Computed values

We ran r2SCAN with spin–orbit coupling on electrons in Cs3PdH5 in P4/mbm and found that its thermopower at 900 K for a doping level of 1e+18 cm⁻³ is -712 μV K⁻¹, its thermopower at 900 K for a doping level of 1e+19 cm⁻³ is -514 μV K⁻¹, its thermopower at 900 K for a doping level of 1e+20 cm⁻³ is -318 μV K⁻¹ and its thermopower at 900 K for a doping level of 1e+21 cm⁻³ is -138 μV K⁻¹. When holes in Sr3As4 in Fdd2 is calculated with HSE06 with spin–orbit coupling, the thermopower at 900 K for a doping level of 1e+18 cm⁻³ is 576 μV K⁻¹, the thermopower at 900 K for a doping level of 1e+19 cm⁻³ is 532 μV K⁻¹, the thermopower at 900 K for a doping level of 1e+20 cm⁻³ is 336 μV K⁻¹ and the thermopower at 900 K for a doping level of 1e+21 cm⁻³ is 149 μV K⁻¹. When electrons in Sn7GeO16 in Immm is calculated with r2SCAN with spin–orbit coupling, the thermopower at 900 K for a doping level of 1e+18 cm⁻³ is -445 μV K⁻¹, the thermopower at 900 K for a doping level of 1e+19 cm⁻³ is -252 μV K⁻¹ and the thermopower at 900 K for a doping level of 1e+20 cm⁻³ is -94 μV K⁻¹. When free holes in CaCrO4 in Cmcm is calculated with r2SCAN with spin–orbit coupling, the thermopower at 900 K for a doping level of 1e+18 cm⁻³ is 810 μV K⁻¹, the thermopower at 900 K for a doping level of 1e+19 cm⁻³ is 612 μV K⁻¹, the thermopower at 900 K for a doping level of 1e+20 cm⁻³ is 413 μV K⁻¹ and the thermopower at 900 K for a doping level of 1e+21 cm⁻³ is 217 μV K⁻¹. We ran r2SCAN with spin–orbit coupling on electron carriers in RbZn4(BO3)3 in P2/c and found that its thermopower at 900 K for a doping level of 1e+18 cm⁻³ is -541 μV K⁻¹, its thermopower at 900 K for a doping level of 1e+19 cm⁻³ is -344 μV K⁻¹ and its thermopower at 900 K for a doping level of 1e+20 cm⁻³ is -161 μV K⁻¹. When electrons in BaAl2Sb2O7 in R32 is calculated with HSE06 with spin–orbit coupling, the thermopower at 900 K for a doping level of 1e+18 cm⁻³ is -700 μV K⁻¹, the thermopower at 900 K for a doping level of 1e+19 cm⁻³ is -501 μV K⁻¹, the thermopower at 900 K for a doping level of 1e+20 cm⁻³ is -303 μV K⁻¹ and the thermopower at 900 K for a doping level of 1e+21 cm⁻³ is -110 μV K⁻¹. When electron carriers in Mg(ClO3)2·2H2O in P21/c is calculated with HSE06 with spin–orbit coupling, the thermopower at 900 K for a doping level of 1e+18 cm⁻³ is -816 μV K⁻¹, the thermopower at 900 K for a doping level of 1e+19 cm⁻³ is -618 μV K⁻¹, the thermopower at 900 K for a doping level of 1e+20 cm⁻³ is -420 μV K⁻¹ and the thermopower at 900 K for a doping level of 1e+21 cm⁻³ is -228 μV K⁻¹. We ran r2SCAN with spin–orbit coupling on electron carriers in Sc2Te3 in Fddd (remark: The undoped crystal's own electrons and holes change the coefficient by 10 μV/K or more up to 10²⁰ per cm³ at 300 K, up to 10²⁰ at 600 K and up to 10²⁰ at 900 K, and the second set's often at heavier doping and lower temperature too. Those values hang on the overlap, and on giving electrons and holes the same relaxation time. r2SCAN can close a real gap. HSE06 gives these bands a gap of 0.26 eV) and found that its thermopower at 900 K for a doping level of 1e+18 cm⁻³ is -14 μV K⁻¹, its thermopower at 900 K for a doping level of 1e+19 cm⁻³ is -23 μV K⁻¹, its thermopower at 900 K for a doping level of 1e+20 cm⁻³ is -97 μV K⁻¹ and its thermopower at 900 K for a doping level of 1e+21 cm⁻³ is -86 μV K⁻¹. When electron carriers in Cu3PO4 in P-43m is calculated with HSE06 with spin–orbit coupling, the thermopower at 900 K for a doping level of 1e+18 cm⁻³ is -529 μV K⁻¹, the thermopower at 900 K for a doping level of 1e+19 cm⁻³ is -340 μV K⁻¹ and the thermopower at 900 K for a doping level of 1e+20 cm⁻³ is -157 μV K⁻¹. When electrons in Hf2Se3S3 in Pm is calculated with r2SCAN with spin–orbit coupling (remark: The undoped crystal's own electrons and holes change the coefficient by 10 μV/K or more up to 10¹⁹ per cm³ at 900 K, and the second set's often at heavier doping and lower temperature too. Those values hang on the gap, and on giving electrons and holes the same relaxation time. r2SCAN usually makes a gap too narrow. HSE06 gives these bands a gap of 1.21 eV), the thermopower at 900 K for a doping level of 1e+18 cm⁻³ is -260 μV K⁻¹, the thermopower at 900 K for a doping level of 1e+19 cm⁻³ is -488 μV K⁻¹, the thermopower at 900 K for a doping level of 1e+20 cm⁻³ is -319 μV K⁻¹ and the thermopower at 900 K for a doping level of 1e+21 cm⁻³ is -127 μV K⁻¹. We ran HSE06 with spin–orbit coupling on holes in HfZr3O8 in P1 and found that its thermopower at 900 K for a doping level of 1e+18 cm⁻³ is 823 μV K⁻¹, its thermopower at 900 K for a doping level of 1e+19 cm⁻³ is 625 μV K⁻¹, its thermopower at 900 K for a doping level of 1e+20 cm⁻³ is 428 μV K⁻¹ and its thermopower at 900 K for a doping level of 1e+21 cm⁻³ is 240 μV K⁻¹. We ran r2SCAN with spin–orbit coupling on free holes in Cd(CH4N2S)2(SCN)2·2H2O in P-1 (remark: The holes are so heavy that they may hop rather than move in bands, which the calculation assumes) and found that its thermopower at 900 K for a doping level of 1e+18 cm⁻³ is 754 μV K⁻¹, its thermopower at 900 K for a doping level of 1e+19 cm⁻³ is 556 μV K⁻¹, its thermopower at 900 K for a doping level of 1e+20 cm⁻³ is 357 μV K⁻¹ and its thermopower at 900 K for a doping level of 1e+21 cm⁻³ is 153 μV K⁻¹. We ran r2SCAN with spin–orbit coupling on electrons in CuN3 in I41/amd (remark: The undoped crystal's own electrons and holes change the coefficient by 10 μV/K or more up to 10¹⁸ per cm³ at 900 K, and the second set's often at heavier doping and lower temperature too. Those values hang on the gap, and on giving electrons and holes the same relaxation time. r2SCAN usually makes a gap too narrow. HSE06 gives these bands a gap of 2.03 eV) and found that its thermopower at 900 K for a doping level of 1e+18 cm⁻³ is -644 μV K⁻¹, its thermopower at 900 K for a doping level of 1e+19 cm⁻³ is -536 μV K⁻¹, its thermopower at 900 K for a doping level of 1e+20 cm⁻³ is -344 μV K⁻¹ and its thermopower at 900 K for a doping level of 1e+21 cm⁻³ is -168 μV K⁻¹. When free holes in RhSb3 in Im-3 is calculated with r2SCAN with spin–orbit coupling (remark: The undoped crystal's own electrons and holes change the coefficient by 10 μV/K or more up to 10¹⁸ per cm³ at 300 K, up to 10¹⁹ at 600 K and up to 10¹⁹ at 900 K, and the second set's often at heavier doping and lower temperature too. Those values hang on the gap, and on giving electrons and holes the same relaxation time. HSE06 gives these bands a gap of 0.09 eV), the thermopower at 900 K for a doping level of 1e+18 cm⁻³ is 37 μV K⁻¹, the thermopower at 900 K for a doping level of 1e+19 cm⁻³ is 59 μV K⁻¹ and the thermopower at 900 K for a doping level of 1e+20 cm⁻³ is 90 μV K⁻¹. We ran r2SCAN with spin–orbit coupling on holes in Ca4MgSe5 in R-3m and found that its thermopower at 900 K for a doping level of 1e+18 cm⁻³ is 635 μV K⁻¹, its thermopower at 900 K for a doping level of 1e+19 cm⁻³ is 437 μV K⁻¹, its thermopower at 900 K for a doping level of 1e+20 cm⁻³ is 246 μV K⁻¹ and its thermopower at 900 K for a doping level of 1e+21 cm⁻³ is 104 μV K⁻¹. We ran r2SCAN with spin–orbit coupling on electron carriers in BiScTe3 in R3m (remark: The undoped crystal's own electrons and holes change the coefficient by 10 μV/K or more up to 10¹⁹ per cm³ at 300 K, up to 10¹⁹ at 600 K and up to 10²⁰ at 900 K, and the second set's often at heavier doping and lower temperature too. Those values, of which some even have their sign reversed, hang on the gap, and on giving electrons and holes the same relaxation time. r2SCAN usually makes a gap too narrow. HSE06 gives these bands a gap of 0.02 eV) and found that its thermopower at 900 K for a doping level of 1e+18 cm⁻³ is 26 μV K⁻¹, its thermopower at 900 K for a doping level of 1e+19 cm⁻³ is -2 μV K⁻¹, its thermopower at 900 K for a doping level of 1e+20 cm⁻³ is -119 μV K⁻¹ and its thermopower at 900 K for a doping level of 1e+21 cm⁻³ is -63 μV K⁻¹. When electron carriers in CuPt-ordered GaAlAs2 is calculated with r2SCAN with spin–orbit coupling, the thermopower at 900 K for a doping level of 1e+18 cm⁻³ is -440 μV K⁻¹, the thermopower at 900 K for a doping level of 1e+19 cm⁻³ is -274 μV K⁻¹ and the thermopower at 900 K for a doping level of 1e+20 cm⁻³ is -193 μV K⁻¹. When electron carriers in LaBiS3 in P21/m is calculated with r2SCAN with spin–orbit coupling (remark: The undoped crystal's own electrons and holes change the coefficient by 10 μV/K or more up to 10¹⁸ per cm³ at 900 K, and the second set's often at heavier doping and lower temperature too. Those values hang on the gap, and on giving electrons and holes the same relaxation time. r2SCAN usually makes a gap too narrow. HSE06 gives these bands a gap of 1.32 eV), the thermopower at 900 K for a doping level of 1e+18 cm⁻³ is -539 μV K⁻¹, the thermopower at 900 K for a doping level of 1e+19 cm⁻³ is -403 μV K⁻¹, the thermopower at 900 K for a doping level of 1e+20 cm⁻³ is -216 μV K⁻¹ and the thermopower at 900 K for a doping level of 1e+21 cm⁻³ is -68 μV K⁻¹. When free holes in CaScO(BO3) in Pnma is calculated with HSE06 with spin–orbit coupling, the thermopower at 900 K for a doping level of 1e+18 cm⁻³ is 779 μV K⁻¹, the thermopower at 900 K for a doping level of 1e+19 cm⁻³ is 581 μV K⁻¹, the thermopower at 900 K for a doping level of 1e+20 cm⁻³ is 384 μV K⁻¹ and the thermopower at 900 K for a doping level of 1e+21 cm⁻³ is 193 μV K⁻¹. We ran HSE06 with spin–orbit coupling on electrons in RbNaLi6Si2O8 in C2/m and found that its thermopower at 900 K for a doping level of 1e+18 cm⁻³ is -555 μV K⁻¹, its thermopower at 900 K for a doping level of 1e+19 cm⁻³ is -358 μV K⁻¹ and its thermopower at 900 K for a doping level of 1e+20 cm⁻³ is -173 μV K⁻¹. When free holes in MgCd3S4 in P-43m is calculated with r2SCAN with spin–orbit coupling, the thermopower at 900 K for a doping level of 1e+18 cm⁻³ is 778 μV K⁻¹, the thermopower at 900 K for a doping level of 1e+19 cm⁻³ is 580 μV K⁻¹, the thermopower at 900 K for a doping level of 1e+20 cm⁻³ is 382 μV K⁻¹ and the thermopower at 900 K for a doping level of 1e+21 cm⁻³ is 192 μV K⁻¹. When holes in KNaMg2Si4O10F2 in C2/m is calculated with r2SCAN with spin–orbit coupling (remark: The holes are so heavy that they may hop rather than move in bands, which the calculation assumes), the thermopower at 900 K for a doping level of 1e+18 cm⁻³ is 857 μV K⁻¹, the thermopower at 900 K for a doping level of 1e+19 cm⁻³ is 659 μV K⁻¹, the thermopower at 900 K for a doping level of 1e+20 cm⁻³ is 461 μV K⁻¹ and the thermopower at 900 K for a doping level of 1e+21 cm⁻³ is 266 μV K⁻¹. We ran r2SCAN with spin–orbit coupling on free holes in MgCdSeS in R3m and found that its thermopower at 900 K for a doping level of 1e+18 cm⁻³ is 662 μV K⁻¹, its thermopower at 900 K for a doping level of 1e+19 cm⁻³ is 464 μV K⁻¹, its thermopower at 900 K for a doping level of 1e+20 cm⁻³ is 274 μV K⁻¹ and its thermopower at 900 K for a doping level of 1e+21 cm⁻³ is 124 μV K⁻¹. We ran HSE06 with spin–orbit coupling on electron carriers in PbSe in P63mc and found that its thermopower at 900 K for a doping level of 1e+18 cm⁻³ is -44 μV K⁻¹, its thermopower at 900 K for a doping level of 1e+19 cm⁻³ is -101 μV K⁻¹, its thermopower at 900 K for a doping level of 1e+20 cm⁻³ is -191 μV K⁻¹ and its thermopower at 900 K for a doping level of 1e+21 cm⁻³ is -77 μV K⁻¹.